DFT results

Crystal; Symmetry; Functional; Spin splitting of the valence band [meV]; Spin splitting ΔCB [meV]; Spin-splitting strength α in the conduction band [eV Å]
LiBiSnTe3; P3m1; r²SCAN + spin-orbit coupling; 110; 200; 1.3